compound  space group  system  theory  remark  result  lab value
DyReB4  Pbam  -  r2SCAN  metallic, and in good metals electrons carry most of the heat  bulk-to-shear modulus ratio 1.18; longitudinal sound velocity 7.01 km/s; transverse sound velocity 4.43 km/s; average acoustic velocity 4.87 km/s; T_Debye 666 K; glass limit of κ_lat 1.9 W/mK  -
La6PS5 (131)  C2/m  terminated by La6PS5 over La6PS5  r2SCAN+rVV10  -  work function Φ 2.16 eV  -
ZnBeSe2  I-42d  -  r2SCAN  -  density ρ 4.88 g/cm^3; energy above the convex hull of competing phases 10 meV/atom; cohesive energy (E_coh) 3.47 eV/atom  -
MgInF6  Fm-3m  -  MGGAC  -  average DOS within approximately ±0.2 eV of the Fermi level 1.286 states/eV per atom  -
Ba3BiFe2O9  P-3m1  -  HSE06  -  maximum magnitude of the atomic-sphere moment μ(Fe) 3.82 Bohr magnetons  -
MgSn(AsO4)2  C2/m  at a temperature of 300 K  r2SCAN  -  median group velocity of heat-carrying phonons along the direction of lowest thermal conductivity 1.7 km/s; median phonon lifetime (heat-carrying modes, minimum-κ direction) 9.1 ps  -
CuH3IO6·H2O  P212121  -  r2SCAN+rVV10  -  first-neighbor distance r(H–O) 0.97 Å; first-neighbor distance r(I–O) 1.81 Å; first-neighbor distance r(Cu–O) 1.91 Å  -
bismuth scandate  R-3  at a temperature of 300 K  r2SCAN  -  intragranular κ_lat along the a axis (grain size 100 nm) 2.2 W/mK; b-axis lattice thermal conductivity of a single 100 nm grain 2.2 W/mK; lattice thermal conductivity along the c axis within a single 100 nm grain 1.9 W/mK  -
CmIr2  Fd-3m  -  r2SCAN  -  NN Ir–Ir separation 2.68 Å; closest curium–iridium separation 3.15 Å  -
Cu2HgSnSeS3  Cm  Al-for-Sn substitution, in the growth limit that most favours this defect  r2SCAN with HSE06 band edges  -  E_form at the VBM (q = 0) 0.91 eV; E_form at the VBM (q = -1) 0.96 eV  -
AgSn2  Fm-3m  -  HISS  -  V/N 25.4 Å³ per atom  -
Mn3Pd5  P4/mmm  collinear AFM, moments changing sign from one (110) plane to the next  BEEF-vdW  -  average DOS within approximately ±0.4 eV of the Fermi level 0.384 states/eV per atom; largest local spin magnetic moment μ_spin 3.863 Bohr magnetons  Mn3Pd5 (orthorhombic, Cmmm): ordered moment = 4.2 μB (powder, for Mn, one of two inequivalent Mn sites, neutron diffraction)